Calculations on Ba2HfO4 (I4/mmm, tetragonal) with r2SCAN meta-GGA yield a modulus of rigidity of 62 GPa and an elastic modulus of 159 GPa.
Calculations on ZrSn2Te6 (R-3, rhombohedral) with DFT-LDA yield an incompressibility of 41 GPa.